FrIBr2 (R-3m)
functional: r²SCAN+rVV10
volume of the unit cell (hexagonal axes, Z = 3): 474.6 Å³

AcHO (Pnma)
functional: DFT-r2SCAN
volume of the unit cell: 199.2 Å³
number of formula units Z: 4

Fe2TaAl (P3m1)
functional: DFT-r2SCAN
volume of the unit cell (12 atoms): 161.4 Å³

CdSe (P42/mnm)
functional: DFT-PBEsol
volume of the unit cell: 238.0 Å³
number of atoms in the cell: 8

MnCu3In4 (I4/mmm)
functional: BEEF-vdW
volume of the unit cell: 290.6 Å³
number of atoms in the cell: 16
volume per atom: 18.16 Å³

Y2Hf3TiRh6 (I4mm)
functional: DFT-r2SCAN
volume of the unit cell: 427.8 Å³
number of atoms in the cell: 24

SrSnO3 (R-3)
functional: PET-OMAD-S (machine-learned potential)
volume of the unit cell (hexagonal axes, 30 atoms): 438.5 Å³

ZrRh2 (P63/mmc)
functional: N12
volume of the unit cell: 95.46 Å³
number of atoms in the cell: 6
volume per atom: 15.91 Å³